Calculated properties

Formula, Space group, Theory, Remark, Magnetic moment per formula unit [μB]
Ga15Si2N15, No. 160, r2SCAN meta-GGA, -, 0.00
Cu5MnO4, No. 12, r2SCAN+U, the magnetic order is undecided, 0.01
perovskite KCoF3, -, r2SCAN+U, -, 0.00
La2Ga6Al, P-3m1, revTPSS, -, 0.00